## orthorhombic AgVF7 (space group Cccm)
r2SCAN+U results
net moment per formula unit: 0.00 μB

## trigonal HfBi6Te2 (space group P-3m1)
r2SCAN+D4 results
net moment per formula unit: 0.00 μB

## cubic Ac2PtGe (space group Fm-3m)
DFT (r2SCAN) results
net moment per formula unit: 0.00 μB

## trigonal V2S3Te (space group P3m1)
rSCAN results
remark: another spin order may be lower
net moment per formula unit: 2.36 μB

## triclinic Cu16Ga15AlTe16S16 (space group P1)
r2SCANh results
net moment per formula unit: 0.00 μB

## Mn10Zn2C5 (space group C2/m)
DFT (r2SCAN) results
net moment per formula unit: 26.12 μB

## orthorhombic Mn3O4 (space group Cmmm)
DFT (r2SCAN) results
net moment per formula unit: 5.51 μB

## trigonal V2Pt3S6Se4 (space group P3m1)
r2SCAN+D3(BJ) results
remark: another spin order may be lower
net moment per formula unit: 2.24 μB

## rhombohedral Co3Ni (space group R-3m)
DFT (r2SCAN) results
net moment per formula unit: 6.20 μB

## cubic Tl2MnF6 (space group Fm-3m)
r2SCAN+U results
net moment per formula unit: 0.00 μB

## La2CoIr3P4 (space group P-4m2)
DFT (r2SCAN) results
net moment per formula unit: 0.00 μB

## CoAu2PdIn (space group P3m1)
DFT (PBEsol) results
remark: another spin order may be lower
net moment per formula unit: 1.44 μB

## enargite-type Cu3PS4
DFT (r2SCAN) results
net moment per formula unit: 0.00 μB

## B2 MnAu (space group Pm-3m)
SCAN results
net moment per formula unit: 0.00 μB

## cubic Cu4As6N12O (space group I-43m)
HSE03 results
remark: another spin order may be lower
net moment per formula unit: 4.00 μB

## monoclinic CsTiNb2W8Si22N44 (space group Pm)
DFT (r2SCAN) results
net moment per formula unit: 0.00 μB

## rhombohedral Cs5AgAs2 (space group R-3m)
r2SCAN+rVV10 results
net moment per formula unit: 0.00 μB

## CsCl-type CsBr (space group Pm-3m)
DFT (r2SCAN) results
net moment per formula unit: 0.00 μB

## Cu2Sb-type Mn2Sb
revPBE+D3 results
net moment per formula unit: 1.3 μB

## tetragonal BaCdTe2 (space group I4/mcm)
r2SCAN+rVV10 results
net moment per formula unit: 0.00 μB

## scheelite-type SmAsO4
DFT (PBEsol) results
remark: other calculations of this phase find no net moment
net moment per formula unit: 5.00 μB

## tetragonal Pd2AgAs (space group P4/mmm)
DFT (r2SCAN) results
net moment per formula unit: 0.00 μB

## rhombohedral KTiPI (space group R3m)
DFT (r2SCAN) results
remark: another spin order may be lower
net moment per formula unit: 1.00 μB

## monoclinic AgIn2AsS2 (space group Cm)
r2SCAN+rVV10 results
net moment per formula unit: 0.00 μB

## rhombohedral IOCl (space group R-3)
HSE06+D3 results
net moment per formula unit: 0.00 μB

## orthorhombic EuAsCl (space group Pnma)
DFT (PBE) results
net moment per formula unit: 0.00 μB

## tetragonal Cs2SnGe (space group P-42c)
DFT (r2SCAN) results
net moment per formula unit: 0.00 μB

## monoclinic K3LaTb2S6 (space group C2/m)
SCAN+rVV10 results
remark: another spin order may be lower
net moment per formula unit: 12.0 μB

## cubic TeO3 (space group Fd-3m)
r2SCAN+rVV10 results
net moment per formula unit: 0.00 μB

## orthorhombic CeSi (space group Pnma)
rMS-RPBEl results
net moment per formula unit: 0.96 μB

## cubic Zr26N27 (space group Fm-3m)
DFT (LDA) results
net moment per formula unit: 0.00 μB

## rhombohedral SrIrO3 (space group R-3)
DFT (r2SCAN) results
remark: the magnetic order is undecided
net moment per formula unit: 0.00 μB